Calculated properties

formula & space group & theory & Ta 5d electron count per atom (filled states) & Ta 5d-band center vs. EF (occupied states) [eV] & Fe 3d electron count per atom (filled states) & Fe 3d-band center vs. EF (occupied states) [eV] & Ga 4s electron count per atom (filled states) & Ga 4s-band center vs. EF (occupied states) [eV] \\
\hline
trigonal Ta3Fe8Ga & P3m1, #156 & r2SCAN & 4.1 & -2.75 & 6.8 & -2.63 & 1.2 & -7.40 \\